Formula  Theory  Remark  Result
PtAl with 1 of 12 Pt atoms replaced by Ni and 5 of 12 Al atoms by Ga  r2SCAN meta-GGA  -  ΔV/V on formation from the elements -10.0 %; formation enthalpy -0.901 eV/atom; energy relative to competing phases 0.0058 eV/atom
CuSn with 5/10 substitution of Cu atoms by Zn  r2SCAN meta-GGA  -  ΔV/V on formation from the elements -0.256 %; formation enthalpy -0.0224 eV/atom; energy relative to competing phases 0.038 eV/atom
compound Pd3Ga7  r2SCAN meta-GGA  -  ΔV/V on formation from the elements -5.59 %; formation enthalpy -406 kJ/mol; energy relative to competing phases -22 kJ/mol; modulus of elasticity 137 GPa; bulk modulus 109 GPa; modulus of rigidity 53 GPa
PdSn4 with 8/16 substitution of Sn atoms by Bi  r2SCAN meta-GGA  it fails the test of stability  ΔV/V on formation from the elements -8.80 %; formation enthalpy -0.1602 eV/atom; energy relative to competing phases 0.0914 eV/atom